Calculated properties

With GGA-PBEsol, we obtain for Ga5As3Se3 [Pmm2] a lowest optical phonon at the zone centre (negative if imaginary) of 40.05 cm⁻¹, a mean lattice thermal conductivity at 300 K of 7.186 W/(m K) and a mean lattice thermal conductivity at 300 K with a single isotope of each element of 7.348 W/(m K).
Calculations on PtNiO2 [R-3m] with PBEsol+DMFT (remark: not the ground state) yield a largest lasting moment of a d shell in the paramagnet of 1.387 μB and a largest instantaneous moment of a d shell of 1.658 μB.
With r2SCAN+rVV10, we obtain for triclinic C20H14Br4N6O6 [P-1] a nearest neighbours (C–Br) of 1.88 Å.
With r²SCAN, we obtain for hexagonal In1 Mg2 Pt1 [P63/mmc] a quadrupole coupling size (In) of 502 MHz and a highest NQR line (In) of 83.6 MHz.
With r2SCAN+U, we obtain for tetragonal ordered CeOBr0.5Cl0.5 [P4mm] a calculated band gap of 1.33 eV.
Calculations on tetragonal Bi2 O6 Ra3 [I4/mmm] with r²SCAN yield an electrons per atom (filled shells, Bi 6s) of 1.6, a band centre from the valence band top (filled shells, Bi 6s) of -9.70 eV, an electrons per atom (filled shells, Bi 6p) of 1.5, a band centre from the valence band top (filled shells, Bi 6p) of -4.90 eV, an electrons per atom (filled shells, O 2p) of 5.1 and a band centre from the valence band top (filled shells, O 2p) of -3.62 eV.
Calculations on tetragonal Mn1 Mo4 V5 [P4/mmm] with r²SCAN yield a width of hyperbolic range of 0.00 eV and a mean interband ε2 from 800 to 2500 nm of 51.
Calculations on a 2D slab of ordered Hf0.8Zr0.2Se2 with r²SCAN yield a hole mass (harmonic mean over directions) of 0.199 m_e.